Simulation summary

Q: What does PBE give for hcp La [No. 194] (remark: doubtful)?
A: The Fermi velocity averaged over the Fermi surface is 2.997 10⁵ m/s.